{"formula": "Mn2InTiTe5", "sg": "P1", "xc": "r2SCAN+rVV10", "unit cell volume (72 atoms) [Å³]": 2216}
{"formula": "NpGa₃", "sg": "No. 123", "xc": "PET-OMat-S (machine-learned potential)", "remark": "not the ground state", "unit-cell volume [Å³]": 77.94, "number of atoms in the cell": 4}
{"formula": "IrPdGe", "sg": "No. 189", "xc": "TM", "unit cell volume (9 atoms) [Å³]": 133.9}
{"formula": "Sn₃Hg₂PbS₆", "sg": "No. 162", "xc": "DFT (LDA)", "volume of the conventional unit cell [Å³]": 270.2, "number of atoms in the cell": 12, "volume per atom [Å³]": 22.52}
{"formula": "Ag₂CdSiS₃Te", "sg": "No. 6", "xc": "DFT-PBEsol", "conventional cell volume (16 atoms) [Å³]": 377.5, "volume per atom [Å³]": 23.60}
{"formula": "CaMnSn", "sg": "No. 129", "xc": "PET-OMat-S (machine-learned potential)", "remark": "not the ground state", "cell volume V [Å³]": 152.3, "number of atoms in the cell": 6}
{"formula": "CsLiHfSe₃", "sg": "No. 63", "xc": "r2SCAN+rVV10", "conventional cell volume (24 atoms) [Å³]": 638.4}
{"formula": "CuPt-ordered GaAlAs2", "sg": "R3m", "xc": "DFT-PBE", "volume of the unit cell (hexagonal axes, 12 atoms) [Å³]": 283.3}
{"formula": "LiZnTiF7", "sg": "R3", "xc": "DFT-r2SCAN", "volume of the conventional unit cell (hexagonal axes, 30 atoms) [Å³]": 531.3}
{"formula": "Cs6OBr4", "sg": "R-3c", "xc": "MACE-MPA-0 (machine-learned potential)", "unit cell volume (hexagonal axes) [Å³]": 2994, "number of atoms in the cell": 66}
{"formula": "SrMg₂H₆", "sg": "No. 162", "xc": "SCAN+rVV10", "volume of the conventional unit cell [Å³]": 114.9, "number of formula units Z": 1}
{"formula": "RbNaCuAs", "sg": "No. 40", "xc": "PET-OMat-S (machine-learned potential)", "volume of the conventional unit cell [Å³]": 436.1, "number of formula units Z": 4, "volume per atom [Å³]": 27.25}
{"formula": "LaCuAsH", "sg": "No. 156", "xc": "DFT-r2SCAN", "unit-cell volume [Å³]": 66.40, "number of formula units Z": 1}
{"formula": "Zn₄TeSe₃", "sg": "No. 8", "xc": "DFT-r2SCAN", "remark": "doubtful: this method may have relaxed the cell to another structure than the given one", "cell volume V [Å³]": 439.5, "number of formula units Z": 2}
{"formula": "Cs₃InBi₂", "sg": "No. 72", "xc": "r2SCAN+rVV10", "conventional cell volume (Z = 4) [Å³]": 1160}
{"formula": "Ru2RhNiAl4", "sg": "R-3m", "xc": "DFT (LDA)", "cell volume (hexagonal axes) [Å³]": 300.3, "number of atoms in the cell": 24, "volume per atom [Å³]": 12.51}
{"formula": "RuB2", "sg": "P6/mmm", "xc": "DFT-r2SCAN", "volume of the unit cell [Å³]": 25.62, "number of formula units Z": 1, "volume per atom [Å³]": 8.540}
{"formula": "Pt₅Ge", "sg": "No. 12", "xc": "DFT-PBEsol", "volume of the conventional unit cell [Å³]": 180.9, "number of formula units Z": 2}
{"formula": "ZrSn₃S₃Se₅", "sg": "No. 156", "xc": "DFT (LDA)", "cell volume V (Z = 1) [Å³]": 280.8}
{"formula": "Nb6MoSn", "sg": "Pm-3", "xc": "optB88-vdW", "unit cell volume [Å³]": 146.9, "number of atoms in the cell": 8}
{"formula": "MoAu₅P₄", "sg": "No. 123", "xc": "r2SCAN+rVV10", "cell volume (Z = 1) [Å³]": 177.3, "volume per atom [Å³]": 17.73}
{"formula": "HfO", "sg": "No. 189", "xc": "HSE03", "unit cell volume (6 atoms) [Å³]": 74.66}
{"formula": "BaCu₂GeS₄", "sg": "No. 152", "xc": "r2SCAN-L", "unit cell volume [Å³]": 520.6, "number of formula units Z": 3}
{"formula": "In₃SbPAs", "sg": "No. 156", "xc": "PET-OMAD-S+D3(BJ) (machine-learned potential)", "unit cell volume [Å³]": 169.8, "number of formula units Z": 1, "volume per atom [Å³]": 28.29}
{"formula": "Zr4SiC2", "sg": "Cmcm", "xc": "DFT-r2SCAN", "cell volume V (28 atoms) [Å³]": 453.3, "volume per atom [Å³]": 16.19}
{"formula": "Ti4TeSSe6", "sg": "Pm", "xc": "r2SCAN+D3(BJ)", "volume of the unit cell (12 atoms) [Å³]": 271.2}
{"formula": "Lu₂MoO₅", "sg": "No. 62", "xc": "DFT-r2SCAN", "unit-cell volume [Å³]": 414.7, "number of atoms in the cell": 32}
{"formula": "Ta₅Mo", "sg": "No. 123", "xc": "DFT-r2SCAN", "unit cell volume (Z = 1) [Å³]": 105.4}
{"formula": "CdGe3C2", "sg": "P3m1", "xc": "PET-OMat-S (machine-learned potential)", "unit cell volume (6 atoms) [Å³]": 104.2}
{"formula": "Hg₃GeO₄", "sg": "No. 1", "xc": "r2SCAN+rVV10", "cell volume (8 atoms) [Å³]": 136.6}
{"formula": "LiAgNiF4", "sg": "Imma", "xc": "r2SCAN+U", "unit cell volume [Å³]": 350.3, "number of formula units Z": 4}
{"formula": "BaHfSe₃", "sg": "No. 2", "xc": "PET-MAD-S 1.6 (machine-learned potential)", "unit cell volume [Å³]": 290.8, "number of atoms in the cell": 10}